Simulation summary

| compound | symmetry | case | theory | result |
|---|---|---|---|---|
| La-Mg-Ni compound LaMg2Ni9 | R-3m | - | r²SCAN | bulk modulus 140 GPa |
| RbCuTe | C2/m | - | r²SCAN+rVV10 | hole effective mass along the b axis 0.17 m₀; hole mass 23° off [101] 3.4 m₀; hole mass 17° off [10−1] 8.2 m₀ |
| Pd-Cu-Sn compound PdCuSn2 | P-3m1 | - | r²SCAN | density of states at the Fermi level 0.31 per eV per atom |
| ordered ZnSe0.5S0.5 | P3m1 | Se interstitial (Se_i) | r²SCAN with HSE06 band edges | number of unpaired electrons per defect of charge +1 1; number of unpaired electrons per defect of charge 0 0.00; number of unpaired electrons per defect of charge -2 0.00 |
| silver nickel rhodium fluoride Ag2NiRhF8 | P2/m | temp. 300 K | r²SCAN+U | median phonon mean free path for heat conduction 3.6 nm; thermal-conductivity-weighted median phonon group velocity 2.1 km s⁻¹; median phonon scattering time for heat-carrying modes 1.7 ps |
| hafnium titanium niobium carbide Hf2TiNbC4 | P2/m | - | r²SCAN | shortest Ti–C bond length 2.23 Å; shortest Nb–C bond length 2.24 Å; shortest Hf–C bond length 2.29 Å |
| Ti-Pd-In compound TiPd5In4 | P4/mmm | - | r²SCAN | unscreened Drude plasma energy 4.85 eV; minimum principal-axis bare plasma energy ħω_p,min 2.58 eV; first (lowest) plasmon energy 11.82 eV; plasmonic figure of merit −ε′/ε″ at 633 nm 0.34; opaque-surface solar absorptance α_sol 36 %; daylight transmission at 10 nm thickness 34 % |
| MnPd4CuGa2 | P4/mmm | - | r²SCAN | logarithmic volume derivative of the magnetic moment 0.32; K 162 GPa |
| PbCuAsO4 | P-1 | (001) biaxial strain, ε∥ = +1.5%, ε⊥ = 0 | PBEsol | lowest optical-branch frequency at the BZ center (negative for an imaginary mode) 45.08 cm⁻¹; mean high-frequency relative permittivity 4.698; direction-averaged n(0) 2.168 |
| C8H18N2Te4 | C2/m | - | rVV10 | hole eff. mass (directional harmonic avg.) 1.140 m₀ |
| sodium cadmium fluoride Na3Cd4F12 | Im-3 | - | r²SCAN | Drude plasma frequency 1.62 eV; rms Fermi velocity ⟨v_F²⟩^(1/2) 1.92 ×10⁵ m/s; ρ·λ 36.8 ×10⁻¹⁶ Ω m² |
| Mg3Sb2O8 | R-3m | - | BLYP | theoretical band-gap energy 1.58 eV |
| rubidium uranium plutonium oxide Rb2UPuO6 | Fm-3m | - | r²SCAN+U | electron occupation of the 6d subshell per plutonium atom 1.4; occupied Pu 6d band center relative to the valence band maximum -3.28 eV; electron occupation of the 5f subshell per plutonium atom 4.8; occupied Pu 5f band center relative to the valence band maximum -1.42 eV; electron occupation of the 2p subshell per oxygen atom 4.7; occupied O 2p band center relative to the valence band maximum -2.46 eV |
| tantalum molybdenum oxide Ta2MoO6 | C2/m | (100) surface plane, top layer Mo, then O | r²SCAN | μ_loc (topmost Mo atoms) 2.40 μB |
| Al2ZnSiN4 | Pm | - | PET-MAD-S 1.6+D3(BJ) (machine-learned potential) | lowest optical-branch frequency at the BZ center (negative for an imaginary mode) 164.6 cm⁻¹ |
| Cu2TeCl2 | R3 | - | r²SCAN+rVV10 | bulk modulus 26 GPa |
| potassium lithium manganese hydride K2LiMnH6 | Fm-3m | - | r²SCAN | maximum atomic magnetic moment μ_max 3.10 μB; spontaneous magnetization 0.38 T; modulus of the electron spin polarization P(EF) 100 %; energetic preference for ferromagnetism over the lowest-lying alternative ordering 60 meV per magnetic atom |
| Y-Au-Ga-Al compound Y2Au3GaAl4 | P-4m2 | - | r²SCAN | resistivity ρa at T = 300 K 15 μΩ cm; c-axis resistivity at 300 K 32 μΩ cm |
| Y-Co-Al compound YCoAl2 | Cmcm | lattice fixed to that of YPdAl2 | r²SCAN | density of states N(E) averaged over approximately EF ± 0.2 eV 0.766 states/eV per atom |
| Gd-Zn-Sn compound GdZnSn2 | P4/nmm | - | r²SCAN | rms vibrational amplitude of gadolinium along a single axis at T = 0 K 0.035 Å; rms vibrational amplitude of zinc along a single axis at T = 0 K 0.055 Å; rms vibrational amplitude of tin along a single axis at T = 0 K 0.044 Å |
| FeIr2Be | Fm-3m | - | r²SCAN | formation energy from the elements -0.37 eV per atom |
| Sr-Au-Bi compound SrAu2Bi4 | Cmmm | - | r²SCAN+rVV10 | exfoliation energy normalised by in-plane area 36.0 meV/Å²; per-atom exfoliation energy 110 meV per atom; single-layer electronic density of states at the Fermi energy 0.35 per eV per atom; work function of the layer 4.41 eV; layer thickness between outermost atomic planes 6.42 Å |
| CrRuP | Pnma | at 7.5 GPa | r²SCAN | maximum local spin moment 3.147 μB; median optical transition energy 2.064 eV |
| GaGd2SbO7 | Imma | - | r²SCAN | E above hull 1 meV per atom; cohesive energy Ec 5.79 eV per atom; density ρ 7.57 g/cm3; DFT+SOC formation energy -2.756 eV per atom |